Computed values

Crystal, Symmetry, System, Functional, Remark, Result
tetragonal Al4PdPt3Sr2, P-4m2, -, DFT-PBEsol, -, density of states within about 0.4 eV of the Fermi level 0.508 states/eV per atom
RhPd6Ag, C2/m, -, r²SCAN + spin-orbit coupling, -, "orbital moments (spins along b, Ag) 0.003 μB"
orthorhombic NiBaCl5, Immm, -, r²SCAN+U+rVV10, -, hole mass (along b) 0.88 m_e; hole mass (along a) 2.9 m_e; hole mass (along c) 12 m_e
hexagonal Bi3Sn3La10, P-62m, -, DFT (r2SCAN), -, field gradient Vzz (Sn) 7.88 ×10²¹ V/m²; field gradient's asymmetry (Sn) 0.70; field gradient Vzz (Bi) 16.7 ×10²¹ V/m²; field gradient's asymmetry (Bi) 0.28; quadrupole coupling size (Bi) 171 MHz; highest NQR line (Bi) 28.3 MHz
MgCu2In2S5, Cm, -, hybrid DFT (HSE06), -, volume 21.8 Å³/atom
orthorhombic NbMg2N3(130) surface, Imm2, -, DFT (r2SCAN), -, surface energy 1.23 J/m2
cubic Laves phase Al2Lu, Fd-3m, -, DFT (r2SCAN), -, states at the Fermi level 0.56 per eV per atom
monoclinic Ru2La3Ge3, C2/m, -2% biaxial strain parallel to (010), DFT-PBEsol, -, "density of states within about 0.2 eV of the Fermi level 0.520 states/eV per atom; energy relative to the unstrained cell 8.354 meV/atom; mean in-plane stress, positive in tension -3.051 GPa"
Rb2U3TaO12, C2/m, -, r²SCAN+U, -, electron density of states mass 22 m_e; effective density of conduction states at 300 K 2.6e+21 per cm³; distance to the next conduction band of its spin 0.00 eV; hole density of states mass 21 m_e; effective density of valence states at 300 K 2.4e+21 per cm³; distance to the next valence band of its spin 0.98 eV
monoclinic VOF3, P2_1/c, "neutral vanadium-site vacancy (v_V), at the V-rich extreme", r²SCAN+rVV10, -, defect formation energy 14.86 eV
triclinic C16H20Cl2CuN8O6, P-1, -, r²SCAN+rVV10, -, calculated band gap 1.43 eV
monoclinic CuPdNiLa2, P2_1/m, -, DFT (r2SCAN), -, elastic constant (C44) 26.6 GPa; elastic constant (C55) 15.8 GPa; elastic constant (C66) 12.6 GPa; elastic constant (C15) 4.7 GPa; elastic constant (C25) -1.0 GPa; elastic constant (C35) 11.6 GPa
tetragonal Sn4Cu2ZrHf, P4mm, -, DFT (r2SCAN), -, states at Fermi level with spin-orbit coupling 0.48 per eV per atom
Sr2AuZn2, Amm2, -, DFT (r2SCAN), -, energy of formation -0.41 eV/atom
tetragonal PtMn, P4/mmm, -, "HSE06, corrected for spin-orbit coupling", -, energy of formation -0.84 eV/atom
tetragonal MoHf5Si4, P4/m, -, DFT (r2SCAN), "metallic, and in good metals electrons carry most of the heat", bulk over shear modulus 1.45; longitudinal sound speed 5.47 km/s; transverse sound speed 3.28 km/s; mean sound speed 3.63 km/s; Debye temperature 418 K; minimum lattice thermal conductivity 1.0 W/(m K)
orthorhombic CuPt2Ba2, Immm, -, DFT (r2SCAN), -, interband ε2 (3 eV) 11; interband ε2 (5 eV) 5.7
Y10Ge3Sb3, P-62m, -, DFT (r2SCAN), -, resistivity times mean free path along worst axis 33.0 ×10⁻¹⁶ Ω m²
hexagonal Cd3RuY10, P6_3/mmc, -, DFT (r2SCAN), -, site moments (Ru) -0.09 μB
tetragonal Bi2Mn2Ba, I4/mmm, -, r²SCAN+rVV10, -, electron density of states mass 0.77 m_e; effective density of conduction states at 300 K 1.7e+19 per cm³; distance to the next conduction band of its spin 0.02 eV; hole mass 0.58 m_e; hole density of states mass 1.5 m_e; effective density of valence states at 300 K 4.7e+19 per cm³
tetragonal BiNi6Cr, P4/mmm, -, DFT-PBEsol, -, energy of formation 0.08 eV/atom
monoclinic TaTl2Cl4F2, C2/m, -, r²SCAN+rVV10, -, field gradient Vzz (F) 1.33 ×10²¹ V/m²; field gradient's asymmetry (F) 0.14
K2SrNpCl8, P2/m, -, r²SCAN+rVV10 shifted to the HSE06 gap, -, calculated onset above band gap 0.29 eV; onset of direct absorption at 10 per μm 4.69 eV; direct absorption at 589 nm 0.00 per μm; efficiency of an ideal solar cell 0.5 μm thick by direct absorption 8.5 %
trigonal InBi3Si6O18, P3, -, DFT (r2SCAN), -, electronic permittivity by r2SCAN 3.41
cubic VO, -, -, B3LYP, -, calculated least direct gap 3.73 eV
hafnon (HfSiO4), -, substitutional aluminum impurity at the silicon site complexed with a substitutional phosphorus impurity at the silicon site (Al_Si–P_Si), PBE0, -, binding energy (positive if they attract) (Al_Si(0) + P_Si(+1) → Al_Si–P_Si(+1)) 0.06 eV; binding energy (positive if they attract) (Al_Si(-1) + P_Si(+1) → Al_Si–P_Si(0)) 0.29 eV
tetragonal NiSc2Mg2, I4/mmm, +1% biaxial strain parallel to (001), DFT (r2SCAN), -, lowest optical phonon at the zone centre (negative if imaginary) 116.6 cm⁻¹
tetragonal Pb2Rh, I4/mcm, -, DFT (r2SCAN), -, field gradient Vzz (Rh) -2.15 ×10²¹ V/m²; field gradient's asymmetry (Rh) 0.00; field gradient Vzz (Pb) -22.5 ×10²¹ V/m²; field gradient's asymmetry (Pb) 0.38
sulvanite-type TaCu3Te4(100) surface, -, "terminated by half a plane of Cu, with 2 Te beneath, from the bulk band edges", r²SCAN+rVV10, -, surface ionization energy 4.52 eV
monolayer α-In2Se3 (octahedral In down) on W(110), -, -, r²SCAN+rVV10 with HSE06 band edges, "the sheet didn't stay whole; this method failed a lab check: a barrier's change between two contacts, against spectra", electron barrier 0.054 eV; hole barrier 1.484 eV
cubic Cr4WSc, F-43m, -, DFT (r2SCAN), -, shear modulus 86.1 GPa; Young's modulus 229 GPa; Poisson ratio 0.33; density 8.89 g/cm³; hydrostatic bulk modulus 227 GPa; universal anisotropy index 0.09
pyrite-type NiAs2, Pa-3, -, "r²SCAN, with independent particles", -, film's extinction coefficient k at 193 nm 1.97; film's refractive index n at 193 nm 1.17